DFT results

We ran DFT-r2SCAN on thallium(I) metavanadate (Pnma) and found that its magnetic moment is 0.00 μB/atom.
When AuBiIn (F-43m) is calculated with PET-OMat-S (machine-learned potential), the lowest optical phonon at the zone centre (negative if imaginary) is 77.72 cm⁻¹.
When LiGaAl (I4mm) is calculated with DFT-r2SCAN, the magnetic moment is 0.00 μB/atom.
When YOsB2 (Pnma) (no spin) is calculated with DFT-r2SCAN, the formation energy is -0.62 eV/atom.